Compound & Space group & Case & Theory & Remark & Result \\
\hline
SrFe$_{2}$(P$_{2}$O$_{7}$)$_{2}$ & P$\bar{1}$, #2 & - & r2SCAN+U & - & √⟨u_a²⟩ of Sr at 298 K 0.149 Å; rms displacement of Sr along the b axis at 298 K 0.090 Å; Sr c-axis RMS displacement at 298 K 0.123 Å; √⟨u_a²⟩ of Fe at 298 K 0.072 Å; rms displacement of Fe along the b axis at 298 K 0.072 Å; Fe c-axis RMS displacement at 298 K 0.075 Å \\
AgTl3As2Se2 & P-4m2 & - & DFT (r2SCAN) & doubtful: two programs disagree under PBEsol & average lattice thermal conductivity at room temperature 2.005 W m-1 K-1; 300 K lattice thermal conductivity (LTC) transverse to the c axis 2.222 W m-1 K-1; phonon thermal conductivity along the c-axis at room temperature 1.570 W m-1 K-1; Tr(κ$_{L}$)/3 at room temperature with zero isotopic mass variance 2.009 W m-1 K-1 \\
ScPdGa & P$\bar{6}$m2, #187 & - & WC & - & calculated E$_{gap}$ 0.00 eV \\
Cu$_{2}$PtIn & I4/mmm, #139 & - & DFT-PBEsol & - & bulk modulus K 163 GPa \\
MgZn$_{3}$S$_{2}$Se$_{2}$ & Amm2, #38 & - & DFT-PBEsol & - & E$_{f}$ -0.87 eV per atom \\
La2Ti3O9 & I23 & - & r2SCAN shifted to the HSE06 gap & - & direct optical absorption onset E$_{onset}$ at 10 μm⁻¹ 4.65 eV; α at 589 nm (direct transitions only) 0.00 per μm; ideal PCE at 0.5 μm absorber thickness (direct transitions only) 0.1 % \\
InAlS2 & C2/c & electrons & HSE06 with spin–orbit coupling & - & Seebeck coefficient α for a doping density of 1e+18/cm³ at 900 K -444 μV/K; Seebeck coefficient α for a doping density of 1e+19/cm³ at 900 K -289 μV/K; Seebeck coefficient α for a doping density of 1e+20/cm³ at 900 K -126 μV/K \\
GaSnIrS$_{2}$ & Cm, #8 & - & DFT (r2SCAN) & - & ε$_{∞}$ 11.5; ionic dielectric constant ε$_{ion}$ 4.69; refractive index 3.39; optical anisotropy Δn 0.256; below-gap reflectance 0.296; optical polarizability 18.5 Å³ per formula unit \\
InBi$_{3}$ & C222, #21 & - & r2SCAN+rVV10 & - & C$_{44}$ 5.1 GPa; C$_{55}$ 1.3 GPa; C$_{66}$ 10.8 GPa \\
LaRh12B6 & R-3m & - & DFT (r2SCAN) & - & CIELAB lightness 80; CIELAB a* 1; b* value 1; C*$_{ab}$ 1 \\
CdZn4Te4Se & Imm2 & V on Zn's site, site 4d at 0 0.4 0.03 & hybrid DFT (HSE06) & - & ε(0/+1) − E$_{v}$ 0.67 eV; E$_{c}$ − ε(0/+1) 1.36 eV \\
tetragonal BaSrTi$_{2}$O$_{6}$(110) [perovskite (100)]/orthorhombic K$_{2}$PtS$_{2}$(011) stack & - & - & r2SCAN+rVV10 & - & W$_{sep}$ 0.60 J/m^2; minimum interfacial distance 2.72 Å; interfacial dipole 1.16 eV \\